At the HSEsol level, Ti3La4O12 (R-3) shows a net magnetic moment of 0.00 μB/formula unit.